trigonal In3Ga5Se6S2 in P3m1
functional: B1WC
theoretical widest gap near the Fermi level: 1.292 eV
theoretical gap between filled and empty levels: 1.292 eV

PbTi3O7 in P21/m, Ti on Pb's site
functional: r2SCAN with HSE06 band edges
remark: further charges may be stable
emission width at 300 K (hole capture at charge +1): 0.66 eV